When the titanium nitride TiN (R3m) is calculated with DFT (r2SCAN), the wavelength (dip in reflectance) is 440 nm and the reflectance (dip in reflectance) is 32 %.
We ran r²SCAN+U on the yttrium zinc manganese oxide Y2ZnMnO6 (P2_1/c) and found that its Curie temperature is 7.8 K, its mean field temperature is 11 K, its Curie Weiss temperature is 11 K, its magnon bandwidth is 3.1 meV, its spin wave stiffness is 6.5 meV Å² and its exchange stiffness is 0.07 pJ/m.
We ran r²SCAN+U on the copper scandium chromium oxide Cu2ScCrO4 (P-3m1) and found that its energy above hull is 32 meV/atom and its density is 5.05 g/cm³.
We ran hybrid DFT (HSE06) on the Sn_Zr defect in melt-quenched amorphous ZrO2 (mean over sites) (remark: this method missed its lab check; a learned potential made the glass; only 2 of 6 sites gave a value) and found that its vertical level above valence band (charge +1 to 0) is 2.27 eV and its vertical level below conduction band (charge +1 to 0) is 3.02 eV.
When the gold gallium silicide AuGaSi (C2/m) is calculated with DFT (r2SCAN), the states at Fermi level with spin-orbit coupling is 0.28 per eV per atom.
When the sodium silicide NaSi (C2/c) (at 300 K) is calculated with DFT (r2SCAN), the median free path (heat carriers) is 6.5 nm, the median speed (heat carriers) is 2.4 km/s and the median lifetime (heat carriers) is 2.4 ps.
When the barium titanium tantalum oxide Ba3Ti2TaO9 (P-3m1) is calculated with r²SCAN+U, the hydrostatic bulk modulus is 165 GPa.
When intermetallic La2Mg3Cu2 (C2/m) is calculated with DFT (r2SCAN), the elastic constant (C11) is 64.8 GPa, the elastic constant (C12) is 46.6 GPa, the elastic constant (C13) is 29.2 GPa, the elastic constant (C22) is 76.8 GPa, the elastic constant (C23) is 29.2 GPa and the elastic constant (C33) is 87.6 GPa.
When the cadmium aluminum bromide CdAlBr4 (P-1) is calculated with hybrid DFT (HSE06), the computed least direct gap is 3.74 eV and the computed band gap with spin-orbit coupling is 3.49 eV.
We ran DFT (r2SCAN) on SnV2Br6 (P2221) and found that its magnetic moment is 0.00 μB/atom.
We ran rev-vdW-DF2 on In2SeS (P-6m2) and found that its bulk modulus is 27 GPa.
We ran r²SCAN+rVV10 on Rb2TeSe4 (C2/m) and found that its magnetic moment is 0.00 μB/atom.
We ran DFT (r2SCAN) on intermetallic LaZn2Al (Amm2) and found that its electrons per atom (filled shells, Al 3p) is 2.6 and its band centre from the Fermi level (filled shells, Al 3p) is -2.54 eV.
We ran DFT (r2SCAN) on the mercury indium sulfide HgIn2S4 (Fd-3m) and found that its rms displacement along one axis at 0 K (Hg) is 0.043 Å, its rms displacement along one axis at 0 K (In) is 0.042 Å and its rms displacement along one axis at 0 K (S) is 0.051 Å.
We ran HSE06 with spin–orbit coupling on holes in LaNbO3(TeO3) (P-1) (remark: The holes are so heavy that they may hop rather than move in bands, which the calculation assumes) and found that its highest power factor over relaxation time (300 K) is 5.6 ×10¹⁰ W/(m K² s), its highest power factor over relaxation time (600 K) is 4.4 ×10¹⁰ W/(m K² s) and its highest power factor over relaxation time (900 K) is 4.2 ×10¹⁰ W/(m K² s).
We ran r²SCAN+U shifted to the HSE06 gap on the lithium iron chromium oxide LiFe4CrO8 (C2/m) and found that its refractive index at 589 nm (at 22° from a) is 2.28, its refractive index at 589 nm (at 57° from c) is 2.37 and its refractive index at 589 nm (along b) is 2.40.